Simulation summary

compound & symmetry & case & method & remark & result \\
\hline
MgBaB2O5 & P2_1/c & at a temperature of 300 K & r2SCAN & - & third- to second-order force ratio F$_{3}$/F$_{2}$ in percent at classical thermal displacements 13; % of heat-carrying phonon scattering from 4ph processes 14; percent of lattice heat conduction due to interband phonon tunneling 22 \\
Li$_{5}$Mo$_{7}$Si$_{4}$N$_{18}$ & P3m1 & (0001)-oriented surface & PBEsol & - & γ$_{surf}$ 0.01 J/m² \\
La$_{6}$SnBi$_{2}$Te$_{3}$ & C2/m & - & r2SCAN+rVV10 & - & density of states at the Fermi level with spin-orbit coupling 0.39 per eV per atom \\
TiVAl$_{6}$ & P4/mmm & - & r2SCAN & - & V/N 15.2 Å3/atom \\
Rb2UF6 & Cmcm & - & r2SCAN+U & - & n(Rb 4p) per atom summed over filled states 6.0; normalized first moment of the occupied Rb 4p projected density of states about the VBM -10.12 eV; n(U 6d) per atom summed over filled states 1.2; normalized first moment of the occupied U 6d projected density of states about the VBM -5.63 eV; n(U 5f) per atom summed over filled states 2.6; normalized first moment of the occupied U 5f projected density of states about the VBM -1.14 eV \\
AuAlSe$_{2}$ & I$\bar{4}$2d & - & r2SCAN+D3(BJ) & - & V/N 23.8 Å3/atom \\
Mg$_{2}$AgAu$_{4}$Al & R$\bar{3}$m & - & r2SCAN & - & bulk resistivity times mean free path along the axis where the product is largest 12.7 ×10⁻¹⁶ Ω m² \\
Ag$_{4}$SiGeO$_{6}$ & Cm & - & MACE-MPA-0 (machine-learned potential) & - & lowest zone-center optical phonon frequency (negative if imaginary) -26.88 cm⁻¹ \\
CuAgSn$_{8}$ & C222 & - & r2SCAN & - & lowest zone-center optical phonon frequency (negative if imaginary) 33.70 cm⁻¹ \\
BaCd$_{2}$Sb$_{2}$ & P$\bar{3}$m1 & - & HSE06 & - & calculated band gap 0.53 eV \\
CaAl$_{2}$/InAlP$_{2}$(001) interface & - & - & r2SCAN & - & interface energy -0.38 J/m² \\
CaTaN2 & R-3m & - & r2SCAN, Reuss's bound at 300 K & - & r2SCAN-calculated K$_{Reuss}$ at room temperature 203.4 GPa \\
Ba$_{4}$TiSb$_{4}$ & P4$_{2}$/nmc & $\mathrm{Ti_{i}}$ center, growth conditions giving the lowest defect formation energy & r2SCAN+rVV10 with HSE06 band edges & - & formation energy (charge -2, Fermi level at VBM) 4.73 eV \\
In3Te2 & R-3m & (01-15) surface & r2SCAN & - & electron work function 4.33 eV \\
Hg$_{2}$Ge$_{2}$AsP$_{3}$ & C2 & - & r2SCANh & - & ΔH$_{f}$ -0.01 eV/atom \\
Al(110) on top of InGaO$_{3}$(11$\bar{2}$0) & - & - & r2SCAN+rVV10 & this method failed a lab check: work of separation & interface separation energy 2.09 J/m² \\
Zn$_{2}$SiGeSe$_{6}$ & R3 & uniaxial strain ∥ [0001]: +1.5% & LDA & without LO-TO splitting & highest phonon wavenumber at q = 0 (without LO–TO splitting) 370 cm⁻¹ \\
Sr$_{2}$Co$_{3}$O$_{8}$ & P$\bar{1}$ & - & r2SCAN+U & - & elastic stiffness constant C$_{24}$ 9.6 GPa; elastic stiffness constant C$_{25}$ 14.7 GPa; elastic stiffness constant C$_{26}$ 1.1 GPa; elastic stiffness constant C$_{34}$ 12.1 GPa; elastic stiffness constant C$_{35}$ 14.4 GPa; elastic stiffness constant C$_{36}$ -6.1 GPa \\
CMo$_{2}$ & P$\bar{3}$m1 & +1.5% (10$\bar{1}$0) biaxial strain & r2SCAN+rVV10 & - & V/N 12.6 Å3/atom \\
ZnBeSi2N4 & I-4 & - & r2SCAN & - & modulus of elasticity in shear 151 GPa; modulus of elasticity in tension 370 GPa; Poisson's ratio 0.23; density ρ 4.18 g/cm^3; B 224 GPa; universal elastic anisotropy (A$_{U}$) 0.69 \\
silver sulphide & Cmcm & - & a model fitted to full electron-phonon transport (PBEsol, on bands fitted to HSE06's) & - & peak directionally averaged thermoelectric power factor for electrons, predicted by a model fit to full matrix elements 8.7 μW/(cm K²) \\
amorphous As24Se68Te8 & - & - & r2SCAN+rVV10 & a learned potential made the glass & density ρ 4.49 g/cm^3 \\
CoMn(PO$_{4}$)$_{2}$ & P2$_{1}$/m & - & r2SCAN+U & - & maximum phonon wavenumber 1204 cm⁻¹; highest zone-center longitudinal optical phonon frequency 1196 cm⁻¹; average phonon frequency 490 cm⁻¹; Debye temp. (from avg. phonon frequency) 940 K; largest frequency gap in the phonon band structure 189 cm⁻¹; E$_{ZPE}$ 91.2 meV atom⁻¹ \\
Cs6CdBr8 & Fm-3m & - & r2SCAN+rVV10 & - & principal EFG component V$_{zz}$ at the Cs site 6.95 ×10²¹ V/m²; Cs quadrupolar asymmetry parameter η$_{Q}$ 0.65; Cs quadrupolar coupling constant C$_{Q}$ (absolute value) 0.577 MHz; max. NQR freq. (Cs) 0.118 MHz; principal EFG component V$_{zz}$ at the Cd site 0.00 ×10²¹ V/m² \\
C$_{2}$H$_{5}$NS & P2$_{1}$/c & - & r2SCAN+rVV10 & - & hull distance 86 meV atom⁻¹; cohesive energy per atom 4.07 eV/atom; density ρ 1.38 g/cm^3 \\
Gd$_{3}$AlO$_{6}$ & Cmc2$_{1}$ & 600 K & r2SCAN & - & intragrain lattice thermal conductivity along a for a grain size of 100 nm 1.9 W/m·K; b-axis κ$_{ph}$ within one 100 nm crystallite 1.7 W/m·K; κ$_{L}$ along c in a single 100 nm grain 2.5 W/m·K \\
amorphous HfScO$_{x}$ (Hf:Sc = 56:44) & - & - & r2SCAN+rVV10 & a learned potential made the glass & Cahill minimum lattice thermal conductivity at room temperature 1.0 W/m·K; high-temperature amorphous limit of thermal conductivity (Cahill–Pohl) 1.2 W/m·K; longitudinal sound speed c$_{L}$ 5.39 km s⁻¹; transverse speed of sound 2.80 km s⁻¹ \\
Li$_{2}$LaBiSe$_{3}$S & Pm & - & HSE06 & - & calculated band gap 2.22 eV \\
amorphous Si$_{0.6}$B$_{0.4}$O$_{1.8}$ on GaN & - & - & dielectric-dependent PBE0 & a learned potential made the glass & calculated dielectric film band gap (E$_{g}$) 10.394 eV \\
Rb$_{2}$SeCl$_{6}$ & Fm$\bar{3}$m & p-type conduction & r2SCAN with spin–orbit coupling & - & S at carrier concentration 1e+18 cm⁻³ and T = 300 K 728 uV/K; S at carrier concentration 1e+19 cm⁻³ and T = 300 K 529 uV/K; S at carrier concentration 1e+20 cm⁻³ and T = 300 K 330 uV/K; S at carrier concentration 1e+21 cm⁻³ and T = 300 K 127 uV/K \\
Cs$_{6}$K$_{3}$GaSb$_{4}$ & P6$_{3}$/mmc & 300 K & r2SCAN+rVV10 & - & median free path of the heat carriers 16 nm; median velocity of the phonons responsible for heat conduction 1.4 km s⁻¹; thermal-conductivity-weighted median phonon lifetime 9.6 ps \\
monoclinic gallium(III) oxide & - & $\mathrm{F_{O}}$–$\mathrm{Si_{Ga}}$ complex & r2SCAN & - & minimum computed energy of the pair at 3.3 Å relative to the pair at its shortest separation (total charge +2) -0.47 eV; minimum computed energy of the pair at 3.55 Å relative to the pair at its shortest separation (total charge +2) -0.39 eV; minimum computed energy of the pair at 4.29 Å relative to the pair at its shortest separation (total charge +2) -0.30 eV; minimum computed energy of the pair at 4.49 Å relative to the pair at its shortest separation (total charge +2) -0.42 eV \\